Calculated properties

## LuIrO₄ (Cmc2₁)
r2SCAN results
formation energy: -1.95 eV/atom